r²SCAN+rVV10 gives β-AgI an average frequency weighted by the Ag partial VDOS of 68 cm-1 and an average frequency weighted by the I partial VDOS of 85 cm-1.
r²SCAN+rVV10 gives Pd(110) [Fm-3m]/Sr2B2O5(001) [P21/c] (remark: this method failed a lab check: work of separation) a W_sep of 1.32 J m-2.
r²SCAN shifted to the HSE06 gap with spin–orbit coupling gives barium bismuth selenide (BaBiSe3) (P212121, #19) a calculated excess of the optical onset over the energy gap of 0.34 eV, a threshold energy for direct absorption of 10 per micrometer of 1.57 eV, a direct absorption coefficient at 589 nm of 28 per μm and a limiting efficiency of a 0.5-micrometre-thick solar cell based on the direct absorption spectrum of 20.8 %.
r²SCAN predicts that CaPd6Zn5 (Cmmm) has a calcium electric field gradient (V_zz) of -0.69 ×10²¹ V/m², a Ca-site field-gradient asymmetry parameter of 0.22, an unsigned quadrupole coupling constant (QCC) of Ca of 0.685 MHz and a frequency of the uppermost Ca NQR line of 0.146 MHz.
r²SCAN+rVV10 gives barium hafnium sulfide (Ba4HfS6) (R-3c, #167) a shear modulus G of 30.1 GPa, an elastic modulus of 75.2 GPa, a Poisson coefficient of 0.25, a crystal density of 4.92 g/cm^3, a bulk modulus B of 49.7 GPa and a universal anisotropy index A^U of 0.17.
r²SCAN gives chromium manganese ruthenium silicide (CrMnRuSi) (F-43m, #216) a mean atomic volume of 13 Å3/atom.
HSE gives HfOSe (P4/nmm, #129) a calculated E_gap of 1.7 eV.
r²SCAN+U gives the neutral Mn vacancy in orthorhombic Ca3Mn2O7 (Cmc21, #36) (Mn-rich regime) a total magnetic moment change ΔM of 1 Bohr magnetons.
r²SCAN+rVV10 gives Mg2Sn(111) [Fm-3m]/As2Te3(001) [C2/m] a W_sep of 0.618 J m-2, a minimum distance across the interface d_min of 2.66 Å and an interface dipole potential step ΔV of -1.18 eV.
r²SCAN+rVV10 predicts that luzonite-type In0.25Ga0.75As(100) has a specific surface energy of 1.0 J m-2.
PET-OMat-S (machine-learned potential) predicts that the V-Mo-Ni compound V5MoNi2 (P-4m2, #115) has a heat of formation of -0.1 eV per atom.
HSE gives TlYIn2O6 (R3) a calculated minimum direct band gap of 2.79 eV, a calculated band gap in the presence of spin-orbit coupling of 2.59 eV and a calculated minimum vertical band gap in the presence of SOC of 2.80 eV.
HSE gives a substitutional Sc impurity at the Hf site neighboring a substitutional Ca impurity at the Hf site in monoclinic HfO2 (remark: the host may rearrange around Ca_Hf–Sc_Hf(0); the host may rearrange around Ca_Hf(0); the host may rearrange around Sc_Hf(+1)) a binding energy for Fermi level at the host's own trapped hole's level (energy cost of separating the pair) of 0.67 eV.
r²SCAN gives gold aluminum sulfide (AuAlS2) (P63/mmc, #194) (at a temperature of 600 K) a lattice thermal conductivity κ_L of 7.9 W/mK, a κ_lat without phonon-isotope scattering of 7.9 W/mK, a lattice thermal conductivity at a crystallite size of 100 nm of 5.4 W/mK, a lattice contribution to the thermal diffusivity of 3.8 mm²/s, a C_V of 2.06 MJ/(m³ K) and a C_v-weighted anharmonic phonon linewidth as % of frequency of 3.1.
LC-ωPBE gives a neutral F interstitial in Mg3Zn5S5Se3 (P3m1) (48-atom cell) a calculated largest energy gap near the Fermi level of 3.662 eV and a calculated gap between the highest occupied and lowest unoccupied levels of 0.000 eV.
r²SCAN predicts that a neutral Ca vacancy in CaMg2Ni9 (R-3m) (Ca-rich) has an unrelaxed defect formation energy of 3.70 eV and a total magnetic moment change ΔM of 2.2 Bohr magnetons.
TPSS gives AsRbS2 (Cc, #9) (-1% biaxial strain parallel to (010)) a calculated minimum direct energy gap of 2.185 eV.
r²SCAN gives the O 1s photoelectron line of tungsten oxide (WO3) (P-421m, #113) (reference: IrO2, in space group 136) a binding energy relative to the valence band maximum of 528.43 eV, a XPS binding energy shift of -1.57 eV, a ΔBE (initial-state contribution) of -2.74 eV and a final-state contribution to the core-level shift of 1.17 eV.
GW (G₀W₀@r²SCAN) gives MoS2Te2W (P2/m, #10) a calculated minimum direct energy gap of 1.644 eV.
r²SCAN gives Y2RuZn6 (P-3m1) a volume-normalised absorption cross-section of a small spherical particle in water over 400–700 nm of 14 μm²/μm³ and a volume-normalised absorption cross-section of a small spherical particle in water over 700–1350 nm of 4.7 μm²/μm³.
r²SCAN+rVV10 gives H2O4U (Cmce, #64) a calculated minimum direct band gap of 2.17 eV and a calculated band gap in the presence of spin-orbit coupling of 1.93 eV.
r²SCAN gives ordered NiGa0.75Al0.25 (P4/mmm, #123) a wavelength of the reflectance dip of 640 nm and a reflectivity at the dip of 35 %.
r²SCAN0 predicts that calcium magnesium tin oxide (Ca7Mg24SnO32) (Fmmm, #69) has a calculated E_gap of 4.1 eV.
r²SCAN predicts that the La-Mg-Cu compound La3Mg4Cu4 (Immm, #71) has an imaginary part of the interband dielectric function at 0.5 eV of 91, an imaginary part of the interband dielectric function at 0.75 eV of 58, an imaginary part of the interband dielectric function at 1 eV of 42, an imaginary part of the interband dielectric function at 1.25 eV of 33, an imaginary part of the interband dielectric function at 1.5 eV of 24 and an imaginary part of the interband dielectric function at 2 eV of 17.
r²SCAN+rVV10 predicts that cesium lithium rhodium iodide (Cs2LiRhI6) (P-3m1, #164) has a mean Bader charge on cesium atoms of 0.83 e, a mean Bader charge on lithium atoms of 0.90 e, a mean Bader charge on rhodium atoms of 0.35 e and a mean Bader charge on iodine atoms of -0.49 e.
r²SCAN predicts that Tl2YNpO8 (Cmmm) has a mean atomic volume of 15 Å3/atom.
r²SCAN gives Nb4BSe5 (C2/m) a CIELAB lightness L* of 73, an a* of 4, a CIELAB b* of 8 and a CIELAB chroma of 9.
r²SCAN with spin–orbit coupling gives holes in CsCl-type BrCs (Pm-3m, #221) a thermopower at 900 K for a doping level of 1e+18 cm⁻³ of 850 μV/K, a thermopower at 900 K for a doping level of 1e+19 cm⁻³ of 652 μV/K, a thermopower at 900 K for a doping level of 1e+20 cm⁻³ of 454 μV/K and a thermopower at 900 K for a doping level of 1e+21 cm⁻³ of 264 μV/K.
r²SCAN with spin–orbit coupling gives the Mo-Cr-Mn compound MoCrMn (Imma, #74) a spin-only magnetisation of 0.47 T.
r²SCAN predicts that lithium yttrium niobium oxide (LiY2NbO6) (P21/c, #14) has a VB1–VB2 splitting of 0.00 eV.
r²SCAN+rVV10 shifted to the HSE06 gap gives C6H7N3OS (P-1, #2) a refractive index for 589 nm light polarised at an angle of 18° to the a-axis of 1.67, a refractive index at 589 nm for light polarized at 6° to b of 2.15 and a n(589 nm) at 39° from c of 2.34.
r²SCAN predicts that Li8PtO6 (R-3) has an effective LO phonon energy ħω_LO of 77 meV.